- CaSeO4 (calcium selenate) (No. 64), at T = 600 K: DFT (r2SCAN) median mean free path of heat-carrying phonons 7.8 nm, median group velocity of heat-carrying phonons 2.9 km/s, κ-weighted median phonon relaxation time 2.5 ps
- P63/mmc ScAl3C3(0001) on P63/mmc MoSe2(0001): r2SCAN+rVV10 interfacial work of separation 1.10 J/m², shortest distance across the interface 2.88 Å
- CuGaTe2(103) covered by NbSe2(0001): r2SCAN+rVV10 (remark: this method failed a lab check: work of separation) interfacial work of separation 0.358 J/m²
- 2D heterostructure PtSeTe/BiTeI: r2SCAN+rVV10 (remark: unreliable, as it has next to no gap) binding energy Eb 12.1 meV/Å^2, interlayer distance 3.78 Å, interface dipole energy -0.0480 eV
- SrYPb4 (No. 119): hybrid DFT (HSE06) formation enthalpy -0.3 eV per atom
- ordered CdTe0.75S0.25 (No. 31), cadmium monovacancy, Wyckoff site 4b, x = 0.23, y = 0.68, z = 0.0: hybrid DFT (HSE06) (remark: further charges may be stable) trap level Et − Ev (0/2+) 0.49 eV, trap depth Ec − Et (0/2+) 1.15 eV, trap level Et − Ev (2-/0) 0.65 eV, trap depth Ec − Et (2-/0) 0.99 eV
- Sc3O4I (No. 63): r2SCAN+SOC valence-band spin splitting 0.00 meV, valence-band spin-splitting strength αv 0.00 eV Å, conduction-band spin splitting 0.00 meV, conduction-band spin-splitting coefficient α 0.00 eV Å
- TaAg3 (I4/mmm), on the lattice of TaPd3: hybrid DFT (HSE06) near-Fermi-level density of states (DOS, window half-width ≈ 0.2 eV) 0.504 states/eV per atom, average Fermi velocity 4.512 10⁵ m/s, elastic tensor component C11 303.5 GPa, elastic tensor component C12 306.2 GPa, elastic tensor component C13 230.7 GPa, elastic tensor component C33 287.0 GPa
- Mg2ZnSb2 (No. 156), at T = 300 K: DFT (r2SCAN) frequency ω at which the normalized cumulative κL of 100 nm grains reaches 50% 47 cm^-1, frequency ω at which the normalized cumulative κL of 100 nm grains reaches 90% 94 cm^-1
- CuAu2Te4 (No. 12), (110) surface plane, thickness t = 7.9 Å: hybrid DFT (HSE06) calculated band gap 0.0 eV
- PbAcAg2F8 (No. 2): DFT (r2SCAN) magnetization 0.059 T, spin polarization at the Fermi level -100 %
- Ca12PtZn6 (No. 204): DFT (r2SCAN) mean Bader basin volume V_Bader of Ca 18.6 Å3, mean Bader basin volume V_Bader of Pt 76.0 Å3, mean Bader basin volume V_Bader of Zn 41.3 Å3
- ThNi2(10-10) covered by Al(110): r2SCAN+rVV10 interfacial work of separation 4.64 J/m², shortest distance across the interface 2.30 Å, contact potential difference -0.415 eV
- CaAl12O19 (CA6) (No. 194): GW (G0W0 from r2SCAN) calculated band gap 7.8 eV
- WZn7 (No. 225): DFT (r2SCAN) W–Zn nearest-neighbor distance 2.72 Å, nearest-neighbour Zn–Zn distance 2.72 Å
- LiTiCoSi (F-43m): DFT (r2SCAN) effective mass of electrons 4.10 m_e
- Y8As3S4 (No. 12): DFT (r2SCAN) absorption cross section per particle volume (C_abs/V) for a small sphere immersed in water, 400 to 700 nm 25 μm²/μm³, absorption cross section per particle volume (C_abs/V) for a small sphere immersed in water, 700 to 1350 nm 12 μm²/μm³
- TiWAl (No. 107): DFT-PBEsol direction-averaged ρλ 11.32 10⁻¹⁶ Ω m², in-plane ρ0 × λ (⊥ c) 8.972 10⁻¹⁶ Ω m², c-axis resistivity–mean free path product 23.70 10⁻¹⁶ Ω m², Poisson's ratio (Voigt–Reuss–Hill average) 0.395
- Ti3AlN(100) covered by AlB2-type YSi2(10-10): r2SCAN+rVV10 interfacial work of separation 3.56 J/m², shortest distance across the interface 2.61 Å, contact potential difference 0.86 eV
- corundum-type In2O3 (R-3c), Pr on In's site: r2SCAN with HSE06 band edges number of unpaired non-4f electrons (q = +1) 1, number of unpaired non-4f electrons (q = 0) 0.00
- C26H29NO6 (No. 1): r2SCAN+rVV10 H–O nearest-neighbor distance 0.98 Å, C–H nearest-neighbor distance 1.08 Å, H–N nearest-neighbor distance 1.08 Å, C–O nearest-neighbor distance 1.26 Å, nearest-neighbour C–C distance 1.33 Å
- Ge4SnS3Te2 (No. 160): rev-vdW-DF2 mean atomic volume 24 Å³/atom
- Ag11Sb3 (No. 38): DFT (r2SCAN) mean Bader basin volume V_Bader of Ag 17.9 Å3, mean Bader basin volume V_Bader of Sb 23.3 Å3
- Ti3Ru2PtFe3Al3 (No. 44): PET-OMat-S (machine-learned potential) Hill-averaged shear modulus GH 103.8 GPa, E_VRH 263.4 GPa, highest phonon frequency at q = 0 for the cell used in the calculation 358.7 cm^-1, formation energy referenced to the F-43m phases of TiRuFeAl and TiPtFeAl -57.74 meV atom⁻¹, Poisson's ratio (Voigt–Reuss–Hill average) 0.269, isotropic aggregate VP 6.336 km/s